V6CrFe (space group C2/m, #12) by r2SCAN meta-GGA => plasma frequency 3.59 eV, rms Fermi velocity 2.84 ×10⁵ m/s, resistivity times mean free path 11.8 ×10⁻¹⁶ Ω m², lowest plasma frequency 3.24 eV, highest plasma frequency 3.93 eV, resistivity times mean free path along best axis 9.58 ×10⁻¹⁶ Ω m²
PdSc3O6 (space group R-3, #148) by r2SCAN meta-GGA => largest spin moment within a sphere 1.26 μB
Na2Mg5(PO4)4 (space group P-1, #2) by r2SCAN meta-GGA => electrons per atom (filled shells, P 3p) 1.0, band centre from the valence band top (filled shells, P 3p) -4.97 eV, electrons per atom (filled shells, O 2p) 5.2, band centre from the valence band top (filled shells, O 2p) -2.68 eV
Fe2Al9Si4O24 (space group C2/m, #12) by r2SCAN+U => electrons per atom (filled shells, O 2p) 5.2, band centre from the valence band top (filled shells, O 2p) -5.10 eV
Sr3Pd2Au2Sn4 (space group Immm, #71) by r2SCAN meta-GGA => resistivity times mean free path along worst axis 41.3 ×10⁻¹⁶ Ω m²
MgHgO2 (space group R-3m, #166) by r2SCAN+rVV10 => density 8.12 g/cm³, energy above competing phases 1 meV/atom, cohesive energy 3.80 eV/atom
Sr2CaAg2 (space group P4/mbm, #127) by r2SCAN meta-GGA => bulk modulus 28 GPa
RuTa2O7 (space group Pnma, #62) by r2SCAN+rVV10 => volume 11.5 Å³ per atom
Cs3NaMnCl6 (space group R-3c, #167) by r2SCAN+U+rVV10 => Curie Weiss temperature -0.83 K
InAs0.9375P0.0625/In0.1875Ga0.8125As0.4375Sb0.5625 on GaSb(001) by HSE06+SOC => electron barrier from the first layer into the second 0.398 eV, hole barrier from the first layer into the second -0.462 eV, calculated first layer's gap 0.303 eV, calculated second layer's gap 0.240 eV
CsCo(SO4)2 (space group P-1, #2) by r2SCAN+U => calculated least direct gap 1.46 eV
cristobalite-type BAsO4, oxygen monovacancy by r2SCAN with HSE06 band edges (remark: further charges may be stable) => unpaired electrons (charge +2) 0.00, unpaired electrons (charge +1) 1, unpaired electrons (charge 0) 0.00
Cd3MnFe4Ga4S16 (space group P1) by HSE06 hybrid DFT => energy of formation -0.75 eV per atom
LaAgOSe (space group P4/nmm, #129), at 300 K by r2SCAN meta-GGA => lattice thermal conductivity within one 100 nm grain (a) 2.2 W/(m K), lattice thermal conductivity within one 100 nm grain (b) 2.2 W/(m K), lattice thermal conductivity within one 100 nm grain (c) 0.45 W/(m K)
NaNbO3 (space group R3c, #161), at 300 K by r2SCAN meta-GGA => frequency below which heat is carried in 100 nm grains (50%) 106 cm-1, frequency below which heat is carried in 100 nm grains (90%) 347 cm-1
SrYNiO4 (space group I4mm, #107) by r2SCAN+U => mean Bader charge (Sr) 1.58 e, mean Bader charge (Y) 2.22 e, mean Bader charge (Ni) 1.42 e, mean Bader charge (O) -1.30 e
Mg2SiTe4 (space group I-42m) by optPBE-vdW => energy of formation -0.52 eV per atom
BaMgTe2 (space group Pnma, #62), magnesium monovacancy by HSE06 hybrid DFT (remark: further charges may be stable) => transition level above valence band (+2/0) 0.01 eV, transition level below conduction band (+2/0) 1.94 eV, transition level above valence band (0/-2) 0.50 eV, transition level below conduction band (0/-2) 1.45 eV
D03 Cu3Al by DFT (PBEsol) => elastic constant C44 116.1 GPa, Poisson's ratio (Hill average) 0.383
Ti2NbAl3 (space group P-6m2, #187) by r2SCAN meta-GGA => resistivity times mean free path, ρλ (along c) 21.66 10⁻¹⁶ Ω m²
YNi4Al8 (space group I4/mmm, #139) by r2SCAN meta-GGA => colour CIELAB (L*) 75, colour CIELAB (a*) 1, colour CIELAB (b*) -3, colour CIELAB (C*) 3
FrLaMnTe3 (space group Cmcm, #63) by r2SCAN+rVV10 => field gradient Vzz (Mn) -2.88 ×10²¹ V/m², field gradient's asymmetry (Mn) 0.14, quadrupole coupling size (Mn) 23.0 MHz, highest NQR line (Mn) 6.88 MHz
Ba3Sn2Ge4 (space group C2/m, #12) by r2SCAN meta-GGA => interband ε2 (0.5 eV) 16, interband ε2 (0.75 eV) 11, interband ε2 (1 eV) 11, interband ε2 (1.25 eV) 12, interband ε2 (1.5 eV) 16, interband ε2 (2 eV) 18
Au2InBi (space group Pmmn) by r2SCAN meta-GGA => resistivity times mean free path along worst axis 15.7 ×10⁻¹⁶ Ω m²